Simulation summary

Compound  Space group  Method  Result
SnTi2  I4/mmm  DFT (r2SCAN)  average atomic basin volume of titanium from Bader analysis 14.4 Å^3; average atomic basin volume of tin from Bader analysis 26.3 Å^3
Tl2TaRb5As4  Pnma  r2SCAN+rVV10  average atomic basin volume of rubidium from Bader analysis 29.6 Å^3; average atomic basin volume of tantalum from Bader analysis 18.0 Å^3; average atomic basin volume of thallium from Bader analysis 38.6 Å^3; average atomic basin volume of arsenic from Bader analysis 41.4 Å^3